Simulation summary

| Crystal | Space group | Method | Result |
|---|---|---|---|
| C17H13ClO2 | P21 | r²SCAN+rVV10 | hull distance 239 meV per atom; cohesive energy 5.19 eV/atom; theoretical density 1.45 g/cm3 |
| LiBiSnCl6 (lithium bismuth tin chloride) | P-31c, no. 163 | r²SCAN+rVV10 | hull distance 27 meV per atom; cohesive energy 3.12 eV/atom; theoretical density 3.80 g/cm3; formation enthalpy with spin-orbit coupling -1.346 eV/atom |